orthorhombic YF3 [Pnma], Cu diffusing interstitially, 1+ charge state by HSE06 → Em along [0 1 0] 0.71 eV
Mg2Mo3O8 [P6_3mc], Mg vacancy migration, ion charge: 2, path: the easiest by HSE06 on a learned potential's paths → migration energy barrier 1.08 eV
wurtzite GaN, Na diffusing interstitially, 1+ charge state by HSE06 (remark: this method missed its lab check) → Em along [0 0 1] 2.50 eV
Ge, Li migration by the interstitial mechanism, diamond-cubic, charge +1 by r²SCAN → energy barrier for migration in three dimensions 0.47 eV
Y3PO3 [C2/m], Y vacancy migration, ion charge: 3, path: the easiest by HSE06 on a learned potential's paths → migration energy barrier 1.51 eV
bixbyite Y2O3 [Ia-3], K diffusing interstitially, 1+ charge state by HSE06 → 3D migration energy barrier Em 1.51 eV
θ-Al2O3 [C2/m], Ga diffusing interstitially, 1+ charge state by HSE06 → Em along [0 1 0] 0.62 eV
rhombohedral LaAlO3 [R-3c], Be diffusing interstitially, 2+ charge state by HSE06 → 3D migration energy barrier Em 1.02 eV
ordered zinc-blende SiGe, Ru diffusing interstitially, neutral charge state, unpaired electrons: 2 by RPA+ on r²SCAN's orbitals (remark: The search reached its limit of time before it had tried every likely hop, so a lower path is likelier than usual; r2SCAN's gap at that k-point is only 0.50 eV in one structure, and the RPA is unsure at small gaps) → energy barrier for migration in three dimensions 1.02 eV
GaAs, H migration by the interstitial mechanism, zinc-blende, charge +1 by CCSD(T) embedded in RPA+ (remark: The region's orbitals weren't clearly set apart from the rest in both structures, so the two regions may not be alike) → energy barrier for migration in three dimensions 0.72 eV
zinc-blende ZnS, He diffusing interstitially, neutral charge state by RPA+ on HSE06's orbitals (remark: this method missed its lab check) → energy barrier for migration in three dimensions 0.72 eV
Ba3Sc2O5S [P4/mmm], Ba vacancy migration, ion charge: 2, path: the easiest by HSE06 on a learned potential's paths → migration energy barrier 1.99 eV
zinc-blende BAs, C diffusing interstitially, 2- charge state by r²SCAN (remark: this method missed its lab check) → energy barrier E_mig for migration at least along [0 0 1] 1.43 eV
rock-salt MgO, diffusion of the Cl_O-Vac_O complex, 3+ charge state by RPA+ on HSE06's orbitals (remark: this method missed its lab check) → energy barrier for migration in three dimensions 2.14 eV